Formula, Space group, Method, Phonon energy at 50% accumulation of the 77 K electrical resistivity [meV]
Nb3Se4, "P6_3/m, #176", r²SCAN, 11